First-principles data

Formula; Symmetry; Theory; Remark; Energy relative to the composition-weighted average of La2Ni3PtGe4 and La2Ni3PtSi4 in their P-4m2 forms [meV per atom]
La2Ni3PtSi2Ge2; I2_12_12_1; LDA; doubtful: it includes the strain energy of another functional's geometry; 2.968